## MoCrC₂ (molybdenum chromium carbide) (No. 164)
SevenNet-0 (machine-learned potential) results
volume of the conventional unit cell (4 atoms): 38.74 Å³

## CdAl₂SeTe₃ (No. 1)
MACE-MPA-0 (machine-learned potential) results
unit cell volume (Z = 1): 225.4 Å³
volume per atom: 32.20 Å³

## AlHTe (No. 148)
DFT (r2SCAN) results
unit-cell volume (hexagonal axes, Z = 18): 1371 Å³

## Sr2CN2H2 (P-3m1)
PET-OMat-S (machine-learned potential) results
conventional cell volume (7 atoms): 120.2 Å³

## intermetallic MoTaW₄ (No. 65)
EAM (force field) results
unit-cell volume: 193.6 Å³
number of atoms in the cell: 12
volume per atom: 16.13 Å³

## ordered TiSi₀.₅Ge₀.₅ (No. 31)
DFT (r2SCAN) results
volume of the conventional unit cell: 122.8 Å³
number of atoms in the cell: 8

## CuAu-type InGaAs₂
DFT (LDA) results
unit-cell volume: 99.42 Å³
number of formula units Z: 1
volume per atom: 24.85 Å³

## Mo₂NbSi₂ (molybdenum niobium silicide) (No. 127)
DFT-PBEsol results
volume of the conventional unit cell (10 atoms): 145.9 Å³

## Sr₂In₃N₂ (strontium indium nitride) (No. 59)
DFT (r2SCAN) results
unit cell volume (Z = 10): 1665 Å³

## intermetallic TaMo₃Ru₁₀Co₂ (No. 139)
SevenNet-0 (machine-learned potential) results
volume of the conventional unit cell: 454.1 Å³
number of formula units Z: 2

## Ba₃Sr₃Bi₂SbCl₃ (No. 8)
PET-MAD-S 1.6 (machine-learned potential) results
volume of the conventional unit cell: 923.6 Å³
number of atoms in the cell: 24

## intermetallic Cr₂IrRh (No. 123)
DFT (LDA) results
volume of the unit cell: 49.35 Å³
number of atoms in the cell: 4
volume per atom: 12.34 Å³

## NbVFe₂Sb₂ (niobium vanadium iron antimonide) (No. 115)
DFT-PBEsol results
unit cell volume (6 atoms): 98.18 Å³
volume per atom: 16.36 Å³

## intermetallic HfTaMo₂ (No. 123)
OFR2 results
unit cell volume: 68.42 Å³
number of atoms in the cell: 4

## Pt (Fm-3m)
DFT-PBEsol results
volume of the unit cell (4 atoms): 60.14 Å³

## KTaS₃ (potassium tantalum sulfide) (No. 4)
r2SCAN+rVV10 results
unit cell volume: 248.0 Å³
number of atoms in the cell: 10